Simulation summary

According to DFT-PBEsol, Co2PtGe (Fm-3m) has a unit cell volume of 200.6 Å³ and a number of atoms in the cell of 16.
At the PET-OMAD-S (machine-learned potential) level, trigonal Cd₂HgSe₃ (P3m1, No. 156) shows a volume of the conventional unit cell (Z = 1) of 170.2 Å³ and a volume per atom of 28.36 Å³.
At the DFT-HSE06 level, rhombohedral Hf₈C₄N (R-3m, No. 166) shows a unit cell volume (hexagonal axes) of 586.2 Å³ and a number of formula units Z of 3.
According to HSE12s, orthorhombic VHf₂NbC₄ (Cmmm, No. 65) has a volume of the conventional unit cell of 178.0 Å³ and a number of formula units Z of 2.
According to DFT-r2SCAN, Bi2O3 (P-43n) has a conventional cell volume (80 atoms) of 1416 Å³.
At the PET-OMAD-S+D3(BJ) (machine-learned potential) level, monoclinic ordered AuAlS₀.₅Se₁.₅ (C2, No. 5) shows a volume of the conventional unit cell of 338.2 Å³ and a number of atoms in the cell of 16.
According to DFT-PBEsol, monoclinic BaAg₂GeS₃Se (P2₁, No. 4) has a cell volume V of 378.4 Å³ and a number of atoms in the cell of 16.
According to DFT-r2SCAN, Pd4Ag3 (C2/m) has a cell volume of 222.6 Å³ and a number of atoms in the cell of 14.
According to DFT-r2SCAN, tetragonal Al₂GeTe (I-42d, No. 122) has a unit-cell volume of 428.2 Å³ and a number of atoms in the cell of 16.
According to DFT-PBEsol, Cd3Zn3S5Se (P3m1) has a unit cell volume of 268.8 Å³ and a number of atoms in the cell of 12.
According to DFT-r2SCAN, orthorhombic BPO₄ (C222₁, No. 20) has a volume of the unit cell of 245.3 Å³ and a number of atoms in the cell of 24.
According to MS2, cubic RbPbI₃ (Pm-3m, No. 221) has a unit cell volume (Z = 1) of 249.3 Å³.
At the r²SCANh level, orthorhombic LaScSe₃ (Pnma, No. 62) shows a unit cell volume of 491.0 Å³, a number of formula units Z of 4 and a volume per atom of 24.55 Å³.
According to SevenNet-l3i5 (machine-learned potential), InN has a unit-cell volume of 64.45 Å³ and a number of atoms in the cell of 4.
At the rVV10 level, triclinic C₁₀H₁₂N₂Te₄ (P-1, No. 2) shows a unit cell volume (28 atoms) of 391.1 Å³ and a volume per atom of 13.97 Å³.
At the DFT (LDA) level, tetragonal Ce₈Sb₂S₁₅ (I4₁cd, No. 110) shows a unit-cell volume (200 atoms) of 4442 Å³.
At the DFT-r2SCAN level, orthorhombic ScMnNi (Imma, No. 74) shows a conventional cell volume of 180.2 Å³ and a number of atoms in the cell of 12.
According to DFT-r2SCAN, InGa2AlN2P2 (P1) has a conventional cell volume (16 atoms) of 261.4 Å³.
At the optB88-vdW level, MoPt3Si2 (P4/mmm) shows a unit-cell volume of 90.44 Å³ and a number of formula units Z of 1.
At the DFT-PBEsol level, monoclinic Pt₄CoRhCu₈ (P2/m, No. 10) shows a unit cell volume (14 atoms) of 178.7 Å³.
At the DFT-r2SCAN level, BaPtCd2 (Cmcm) shows a unit cell volume of 418.1 Å³ and a number of formula units Z of 4.
At the DFT-r2SCAN level, KNa3Ag2As2 (Pm) shows a conventional cell volume of 197.4 Å³ and a number of atoms in the cell of 8.
According to Stillinger-Weber (force field), 6H-ZnS has a cell volume V of 237.0 Å³, a number of atoms in the cell of 12 and a volume per atom of 19.75 Å³.
At the r²SCAN+SOC level, orthorhombic IrPt₃ (Cmmm, No. 65) shows a volume of the conventional unit cell of 120.2 Å³ and a number of formula units Z of 2.